Crystal, Space group, Case, Method, Field gradient Vzz at Zn [10²¹ V/m²], Asymmetry η of the gradient at Zn, Quadrupole coupling of ⁶⁷Zn [MHz], Frequency of ⁶⁷Zn's highest NQR line [MHz]
KSbZn, No. 194, element: Zn, r2SCAN+rVV10, 11.25, 0.00, 33.18, 9.95